Computed values

Task: estimate the HSE06+D3 result for tetragonal Cd$_5$OS$_4$ (I-4, no. 82).
Answer: cell volume V (20 atoms) 448.6 Å³

Q: What does r2SCAN+rVV10 give for triclinic Pt$_3$CTe (P-1, no. 2)?
A: The cell volume V (70 atoms) is 1196 Å³.

Task: estimate the MACE-MPA-0 (machine-learned potential) result for cubic KAlHfTiO$_6$ (F-43m, no. 216).
Answer: cell volume V 512.0 Å³, number of atoms in the cell 40 and volume per atom 12.80 Å³

Task: estimate the r²SCAN result for rhombohedral Pb$_7$S$_6$Te (R-3m, no. 166).
Answer: cell volume V (hexagonal axes) 1164 Å³ and number of atoms in the cell 42

Q: What does PBE give for orthorhombic HfTi$_2$TaNb$_2$N$_6$ (Pmm2, no. 25)?
A: The cell volume V is 127.4 Å³, the number of formula units Z is 1 and the volume per atom is 10.62 Å³.

Q: What does N12-SX give for MgCdSeS (I41md)?
A: The cell volume V (16 atoms) is 323.5 Å³.

Task: estimate the r²SCAN result for orthorhombic Ru$_{11}$Rh (Pmm2, no. 25).
Answer: cell volume V (12 atoms) 162.1 Å³

Q: What does LDA give for cubic CaTiO$_3$ (Pm-3m, no. 221)?
A: The cell volume V is 55.29 Å³, the number of formula units Z is 1 and the volume per atom is 11.06 Å³.

Task: estimate the PET-MAD-S 1.6+D3(BJ) (machine-learned potential) result for monoclinic W$_4$S$_7$Se (Cm, no. 8).
Answer: cell volume V 440.4 Å³, number of formula units Z 2 and volume per atom 18.35 Å³

Task: estimate the PBEsol result for orthorhombic Ni$_2$CuSn (Pmm2, no. 25).
Answer: cell volume V 102.5 Å³, number of atoms in the cell 8 and volume per atom 12.81 Å³

Q: What does LDA give for BiOCl (Pnma)?
A: The cell volume V is 219.9 Å³ and the number of formula units Z is 4.

Q: What does r²SCAN give for Ac2Ir2In (C2/c)?
A: The cell volume V is 513.4 Å³, the number of formula units Z is 4 and the volume per atom is 25.67 Å³.

Task: estimate the LDA result for CuPt-type Ga$_2$AsSb.
Answer: cell volume V (hexagonal axes) 298.0 Å³ and number of atoms in the cell 12

Q: What does optB86b-vdW give for rhombohedral S?
A: The cell volume V (hexagonal axes, 18 atoms) is 409.7 Å³.

Task: estimate the PBEsol result for monoclinic Mg$_2$SeS$_3$ (Pm, no. 6) (remark: doubtful: it relaxed to a cell whose proportions differ from the given one's by over 8%).
Answer: cell volume V 128.1 Å³, number of formula units Z 1 and volume per atom 21.36 Å³

Task: estimate the r2SCAN+rVV10+SOC result for monoclinic Cu$_2$Te (C2/m, no. 12).
Answer: cell volume V (12 atoms) 224.7 Å³ and volume per atom 18.72 Å³